Simulation summary

Within PBEsol, a (001)-oriented surface of NiYZn$_{3}$ (space group P2$_{1}$/m, no. 11) (13.0 Å thick) is found to have a density of states within about 0.2 eV of the Fermi energy of 0.655 states/eV per atom.
Within r²SCAN, AcC$_{2}$KN$_{4}$ (space group I422, no. 97) is found to have a calculated minimum direct band gap of 3.82 eV and a calculated E$_{g}$^SOC of 3.76 eV.
CdPt$_{5}$ (space group P4/mmm, no. 123) was studied in LDA+SOC, where its density of states within about 0.2 eV of the Fermi energy equals 1.183 states/eV per atom.
N$_{3}$VZn$_{2}$ (space group Cmc2$_{1}$, no. 36) was studied in r²SCAN, where its mean on-site interatomic force constant (IFC) for Zn equals 142 N/m, its mean on-site interatomic force constant (IFC) for V equals 539 N/m and its mean on-site interatomic force constant (IFC) for N equals 264 N/m.